First-principles data

Formula	Space group	Method	Result
Sr2Ag2F7	#12	r2SCAN + SOC	local orbital moment on Ag with [1 0 −0.48] as the spin quantisation axis 0.012 Bohr magnetons; μ_orb of Ag (spins ∥ b) 0.076 Bohr magnetons
VSeS	R-3m	r2SCAN + SOC	local orbital moment on V for spin quantisation along the c axis -0.016 Bohr magnetons; m_orb(V) for M ∥ [1 −1 0] -0.021 Bohr magnetons
L21 Fe2TaGa	-	r2SCAN + SOC	local orbital moment on Fe for spin quantisation along the c axis 0.075 Bohr magnetons
Sc4CoPt2Zn	#166	r2SCAN + SOC	local orbital moment on Co with [0.50 1 −0.14] as the spin quantisation axis 0.048 Bohr magnetons; local orbital moment on Co with [0.50 1 0.22] as the spin quantisation axis 0.053 Bohr magnetons; local orbital moment on Pt with [0.50 1 0.22] as the spin quantisation axis 0.002 Bohr magnetons